Simulation summary

| Crystal | Space group | Functional | Result |
|---|---|---|---|
| ilmenite (FeTiO₃) | - | HSEsol | unit cell volume (hexagonal axes, 30 atoms) 306.6 Å³; volume per atom 10.22 Å³ |
| O3-NaRhO₂ | R-3m, No. 166 | r2SCAN+rVV10 | unit cell volume (hexagonal axes) 127.2 Å³; number of atoms in the cell 12 |
| hexagonal Sc-Mn-Sn compound Sc₃Mn₃Sn₂ | P-6m2, No. 187 | AM05 | unit cell volume (Z = 1) 144.8 Å³; volume per atom 18.10 Å³ |
| δ-AuSn | P6₃/mmc, No. 194 | r2SCAN+rVV10 | unit cell volume (4 atoms) 90.44 Å³ |
| monoclinic Ta-Nb-Pd compound TaNbPd₁₀ | C2/m, No. 12 | PET-OMat-S (machine-learned potential) | unit cell volume 373.3 Å³; number of formula units Z 2 |
| tetragonal Sr-Mg-Pt-Ga compound SrMg₂PtGa | I4mm, No. 107 | SevenNet-0 (machine-learned potential) | unit cell volume (10 atoms) 236.8 Å³; volume per atom 23.68 Å³ |
| TlSe-type InGaSe₂ | I4/mcm, No. 140 | r2SCAN+rVV10 | unit cell volume 404.5 Å³; number of formula units Z 4 |
| monoclinic Cd1 Cu2 S2 Se2 Si1 | C2, No. 5 | MACE-MPA-0 (machine-learned potential) | unit cell volume (16 atoms) 342.5 Å³; volume per atom 21.40 Å³ |
| alpha-NaS | - | PBE+D3 | unit cell volume (12 atoms) 266.0 Å³ |
| CeNi2Zn | P63/mmc | r²SCAN | unit cell volume (Z = 6) 371.0 Å³ |
| orthorhombic Au4 Sb4 Si1 Sn1 | Amm2, No. 38 | GGA-PBEsol | unit cell volume 468.4 Å³; number of formula units Z 2; volume per atom 23.42 Å³ |
| orthorhombic Al1 Nb3 Sb3 Si2 | Pmmn, No. 59 | r2SCAN+rVV10 | unit cell volume (18 atoms) 333.4 Å³; volume per atom 18.52 Å³ |
| tetragonal Au1 Cs2 I6 P1 | P4/mmm, No. 123 | PET-OMAD-S (machine-learned potential) | unit cell volume 366.0 Å³; number of formula units Z 1 |
| orthorhombic Li₈AgAuBr₆ (lithium silver gold bromide) | Immm, No. 71 | GGA-PBEsol | unit cell volume (Z = 2) 636.8 Å³ |
| Ge2TeSe | P21/c | r2SCAN+rVV10 | unit cell volume 420.8 Å³; number of atoms in the cell 16 |
| monoclinic VTcOF₅·4H₂O | P2₁, No. 4 | r2SCAN+U+rVV10 | unit cell volume 350.0 Å³; number of atoms in the cell 40; volume per atom 8.750 Å³ |